[PBEsol on HSE06 bands + SOC] body-centered tetragonal ZnO, [001] axis strained uniaxially by +0.8%: directionally averaged electron mobility at room temperature = 373.8 cm²/Vs, electron mobility μe in the loading direction at room temperature = 433.0 cm²/Vs, average electron mobility perpendicular to the stress at room temperature = 344.1 cm²/Vs [expt.: unstrained ZnO (wurtzite, P63mc): electron mobility 200 cm²/(V s) (bulk)]
[r2SCAN] MoCr22C6 in Fm-3m: net spin moment = 0.00 μB/atom
[r2SCAN] Sr5Bi3O12 in P-1: net spin moment = 0.00 μB/atom
[DD-RSH-CAM] Cu2CdGeSeS3 in Cm, N on Se's site: (0/1-) CTL above the VBM = 1.10 eV, (0/1-) CTL below the CBM = 0.77 eV
[r2SCAN] Lu6IrO12 in R-3: vibrational Helmholtz free energy at 50 K = 61 meV per atom, vibrational Helmholtz free energy at 100 K = 58 meV per atom, vibrational Helmholtz free energy at 200 K = 47 meV per atom, vibrational Helmholtz free energy at 298 K = 29 meV per atom, vibrational Helmholtz free energy at 600 K = -66 meV per atom, vibrational Helmholtz free energy at 1000 K = -248 meV per atom
[r2SCAN] VNi15Ge4 in P4/mmm, (113) surface, no spin: surface formation energy = 2.13 J/m2
[r²SCAN+D4] β-GaS in P63/mmc, [11-20] axis strained uniaxially by -0.75%: effective mass of electrons = 0.48 m_e
[r²SCAN+rVV10 shifted to the HSE06 gap] CuGa2Se3Br in Cm: refractive index along the b axis at 589 nm = 2.74, principal refractive index at 589 nm (4° from a) = 2.75, refractive index at 589 nm nearly normal to the ab plane = 2.87